{"compound": "Ni12P7Yb2", "space_group": "P-6", "method": "DFT (r2SCAN)", "volume of the unit cell [Å³]": 253.7, "number of atoms in the cell": 21, "volume per atom [Å³]": 12.08}
{"compound": "Al3O7P", "space_group": "R3m", "method": "PBEsol+D3(BJ)", "cell volume (hexagonal axes, Z = 3) [Å³]": 333.4}
{"compound": "Ca2AlCrO5", "space_group": "Ima2", "method": "r²SCAN+U", "unit-cell volume [Å³]": 423.4, "number of formula units Z": 4, "volume per atom [Å³]": 11.76}
{"compound": "indium oxyiodide (InOI)", "space_group": "Pmmn", "method": "rev-vdW-DF2", "unit cell volume [Å³]": 147.2, "number of atoms in the cell": 6, "volume per atom [Å³]": 24.54}
{"compound": "FePt3Rh2", "space_group": "P3m1", "method": "MACE-MPA-0 (machine-learned potential)", "unit cell volume (6 atoms) [Å³]": 88.17}
{"compound": "Hg24Pb17Se11", "space_group": "Amm2", "method": "DFT (r2SCAN)", "volume of the conventional unit cell (Z = 2) [Å³]": 2941}
{"compound": "GePbSi6", "space_group": "R3m", "method": "DFT-PBEsol", "cell volume (hexagonal axes) [Å³]": 534.9, "number of formula units Z": 3, "volume per atom [Å³]": 22.29}
{"compound": "Al5As2P3", "space_group": "Cm", "method": "DFT (r2SCAN)", "cell volume [Å³]": 428.9, "number of formula units Z": 2, "volume per atom [Å³]": 21.45}
{"compound": "AuEuGeZn2", "space_group": "I4mm", "method": "PET-OMat-S (machine-learned potential)", "unit cell volume (Z = 2) [Å³]": 204.5}
{"compound": "MgS3TeZn3", "space_group": "Cm", "method": "r²SCAN+rVV10", "cell volume [Å³]": 354.6, "number of atoms in the cell": 16, "volume per atom [Å³]": 22.16}
{"compound": "Cl3IPt", "space_group": "C2/m", "method": "r²SCAN+rVV10", "unit cell volume (Z = 4) [Å³]": 499.4}
{"compound": "B20 cobalt monosilicide", "space_group": "P2_13", "method": "DFT-PBEsol", "unit cell volume [Å³]": 85.12, "number of atoms in the cell": 8}